Calculated properties

rev-vdW-DF2 run on Se3Br2 (C2/m) finished: unit cell volume (20 atoms) = 663.6 Å³
MEAM (force field) run on iron palladium (P6_3/mmc) finished: volume of the unit cell (Z = 2) = 54.59 Å³